{"formula": "Ti2CuPd5", "sg": "I4/mmm", "xc": "PBEsol+DMFT", "maximum dynamically screened moment of a d shell in the paramagnetic state [Bohr magnetons]": 0.511, "max. instantaneous d moment [Bohr magnetons]": 1.653, "ratio of the quasiparticle effective mass to the band mass": 1.393}
{"formula": "zirconium monochloride", "case": "point defect V_Cl[0] in a sheet, supercell of 36 atoms", "xc": "r²SCAN", "average DOS within approximately ±0.4 eV of the Fermi level [states/eV per atom]": 0.480}